{"formula": "LiFe(SO4)(OH)", "sg": "P2_1/c", "xc": "r²SCAN+U", "elastic constant (C44) [GPa]": 36.3, "elastic constant (C55) [GPa]": 42.1, "elastic constant (C66) [GPa]": 30.8, "elastic constant (C15) [GPa]": 23.7, "elastic constant (C25) [GPa]": 10.2, "elastic constant (C35) [GPa]": 7.6}
{"formula": "YHfSb", "sg": "P4/nmm", "xc": "r²SCAN+rVV10", "elastic constant (C11) [GPa]": 131, "elastic constant (C12) [GPa]": 84.1, "elastic constant (C13) [GPa]": 60.9, "elastic constant (C33) [GPa]": 172, "elastic constant (C44) [GPa]": 49.0, "elastic constant (C66) [GPa]": 84.0}
{"formula": "C5H8N4O3", "sg": "P2_1", "xc": "r²SCAN+rVV10", "elastic constant (C44) [GPa]": 6.4, "elastic constant (C55) [GPa]": 3.0, "elastic constant (C66) [GPa]": 5.1, "elastic constant (C15) [GPa]": -1.2, "elastic constant (C25) [GPa]": 2.1, "elastic constant (C35) [GPa]": 3.7}
{"formula": "Ti3Ni2Pd2As4", "sg": "Pm", "xc": "r2SCAN", "elastic constant (C44) [GPa]": 61.2, "elastic constant (C55) [GPa]": 48.7, "elastic constant (C66) [GPa]": 76.0, "elastic constant (C15) [GPa]": -0.3, "elastic constant (C25) [GPa]": 1.8, "elastic constant (C35) [GPa]": 2.0}